We ran r2SCAN on MgS [R3m] and found that its elastic constant (C11) is 90.8 GPa, its elastic constant (C12) is 49.8 GPa, its elastic constant (C13) is 41.8 GPa, its elastic constant (C33) is 91.2 GPa, its elastic constant (C44) is 19.5 GPa and its elastic constant (C14) is 2.1 GPa.
When perovskite potassium magnesium fluoride (T = 600 K) is calculated with r2SCAN, the frequency below which heat is carried in 100 nm grains (50%) is 165 cm-1 and the frequency below which heat is carried in 100 nm grains (90%) is 347 cm-1.